Calculated properties

Compound, Space group, Functional, Remark, Result
hexagonal WAu2, P6/mmm, DFT-PBEsol, -, cell volume (3 atoms) 49.62 Å³
monoclinic Cs2NaVO4, P21/m, PET-OMAD-S (machine-learned potential), -, cell volume (16 atoms) 304.3 Å³
tetragonal Ca2SnGeAs4, I-4, TM, doubtful: it relaxed to a cell whose proportions differ from the given one's by over 8%, cell volume 417.9 Å³; number of formula units Z 2
tetragonal TbSF, P4/nmm, PBEsol+U, -, cell volume (6 atoms) 96.78 Å³
sphalerite (zinc monosulfide), -, r2SCANh, -, cell volume (8 atoms) 156.7 Å³
hexagonal WRu3, P63/mmc, DFT-r2SCAN, -, cell volume (Z = 2) 112.4 Å³
orthorhombic ScPoBr, Pmmn, r2SCAN+D4, -, cell volume 192.5 Å³; number of atoms in the cell 6
TaNbSi, P3m1, DFT-PBE, -, cell volume (3 atoms) 53.40 Å³
trigonal AlInGa2O6, P-3m1, vdW-DF, -, cell volume 115.5 Å³; number of formula units Z 1; volume per atom 11.55 Å³
tetragonal ordered W0.25Mo0.75, P4/mmm, DFT-PBEsol, -, cell volume (4 atoms) 61.67 Å³; volume per atom 15.42 Å³
monoclinic MnCoPd2, C2/m, DFT-PBEsol, -, cell volume (Z = 2) 107.8 Å³
cubic LiHfIrSn, F-43m, PET-MAD-S 1.6+D3(BJ) (machine-learned potential), -, cell volume (16 atoms) 262.7 Å³; volume per atom 16.42 Å³